Formula	Functional	Remark	Result
crystalline Ni3Al/a-ZrO2 stack, with 4.5 interfacial O atoms per nm²	DFT (r2SCAN)	a learned potential made the glass	work function of the separated electrode 5.256 eV; rigid work of separation 2.866 J/m²
crystalline Au3Ta on amorphous ZrO2 with 4.5 O/nm² between them	DFT (r2SCAN)	a learned potential made the glass	work function of the separated electrode 5.893 eV; rigid work of separation 3.344 J/m²
crystalline MoWC2 on amorphous HfO2 with 7 O/nm² between them	DFT (r2SCAN)	a learned potential made the glass	work function of the separated electrode 5.817 eV
Tl3Co on amorphous ZrO2	DFT (r2SCAN)	a learned potential made the glass	work function of the separated electrode 3.56 eV; rigid work of separation 0.392 J/m²